compound; symmetry; method; result
NbFe9O16; P3m1, no. 156; r2SCANh; "conventional cell volume (Z = 1) 282.1 Å³; volume per atom 10.85 Å³"
Zr4MgO9; C2/m, no. 12; DFT-r2SCAN; "unit cell volume 660.8 Å³; number of atoms in the cell 56"
OsNb2; P-3m1, no. 164; DFT (LDA); "volume of the conventional unit cell 95.50 Å³; number of formula units Z 2"
SnCSi; Imm2; DFT-r2SCAN; "unit cell volume 205.6 Å³; number of formula units Z 4"
Sc2LiSbO6; R3, no. 146; DFT-r2SCAN; conventional cell volume (hexagonal axes, Z = 3) 346.8 Å³
ordered B3Al0.5In0.5Sb3As; Fmm2, no. 42; DFT-r2SCAN; "cell volume V 1278 Å³; number of atoms in the cell 64"
CmCd3O4; Pm-3m; HSEsol; "unit cell volume 111.0 Å³; number of atoms in the cell 8"
Mo3B4; Immm, no. 71; DFT-HSE06; "volume of the conventional unit cell (14 atoms) 132.5 Å³; volume per atom 9.467 Å³"
thallous thiocyanate (TlSCN); Pbcm, no. 57; r2SCAN+rVV10; "unit cell volume 332.6 Å³; number of atoms in the cell 16; volume per atom 20.79 Å³"
MoVKF6; P4mm, no. 99; r2SCAN+U+rVV10; "unit-cell volume 140.6 Å³; number of atoms in the cell 9; volume per atom 15.62 Å³"
zinc blende cobalt mononitride; -; DFT-r2SCAN; volume of the unit cell (Z = 4) 75.14 Å³
HgPbS2; R-3m, no. 166; r2SCAN+rVV10; "volume of the unit cell (hexagonal axes, Z = 3) 383.9 Å³; volume per atom 31.99 Å³"
Zn2CuCdSe4; I-42m, no. 121; PET-OMat-S (machine-learned potential); volume of the unit cell (16 atoms) 387.8 Å³
Zn3SSe2; Cmcm, no. 63; MACE-MPA-0 (machine-learned potential); cell volume V (24 atoms) 723.2 Å³
Y3La5O8H8; P-4m2, no. 115; DFT-PBE; conventional cell volume (Z = 1) 347.6 Å³
B2O3; R-3; optB86b-vdW; "conventional cell volume (hexagonal axes) 314.7 Å³; number of formula units Z 6; volume per atom 10.49 Å³"